Computed values

Si3H(NH2)NCl7 [P1, no. 1]
functional: r²SCAN+D4
net moment: 0.00 μB/formula unit

Ca2PdH5 [Cmmm]
functional: r²SCAN+rVV10
net magnetic moment: 0.00 μB/formula unit

NiAu2Pb6 [P-62m, no. 189]
functional: r2SCAN
net moment per formula unit: 0.00 μB

chalcopyrite LiGaTe2 [I-42d]
functional: HSE06
magnetic moment: 0.00 μB per formula unit

BaTiN2 [P4/nmm, no. 129]
functional: HSE06
net moment per formula unit: 0.00 μB

CrCu5 [Cm, no. 8]
functional: HSEsol
magnetic moment: 0.00 μB per formula unit

LiMo2O6 [R3, no. 146]
functional: r²SCAN+rVV10
magnetic moment: 0.00 μB/formula unit

Ca3Fe2MnO8 [P21]
functional: PBE+U
total magnetic moment: 0.00 μB per formula unit